compound & space group & functional & result \\
\hline
As₂BaNb & P6₃/mmc, no. 194 & GGA-PBEsol & cell volume V (Z = 2) 189.1 Å³ \\
GaY₂Zn & Amm2, no. 38 & r2SCAN+SOC & cell volume V 189.1 Å³; number of formula units Z 2 \\
Sb₂Se₅Sn₂ & P3̄m1, no. 164 & optB86b-vdW & volume of the conventional unit cell 244.0 Å³; number of formula units Z 1; volume per atom 27.11 Å³ \\
AgBi₃Sn₂ & Cc, no. 9 & GGA-PBEsol & unit cell volume 876.4 Å³; number of atoms in the cell 24 \\
KO₆P₂Y & P3̄1c, no. 163 & r²SCAN & conventional cell volume 300.4 Å³; number of formula units Z 2 \\
CuTiF₆ (copper(II) hexafluorotitanate) & P4/mmm, no. 123 & HSE & cell volume 132.9 Å³; number of formula units Z 1; volume per atom 16.61 Å³ \\
AgAu₂CoIn₂ & P3m1, no. 156 & r²SCAN & unit-cell volume 104.2 Å³; number of formula units Z 1 \\
InTe & Fm-3m & MACE-MPA-0 (machine-learned potential) & unit cell volume (Z = 4) 249.5 Å³ \\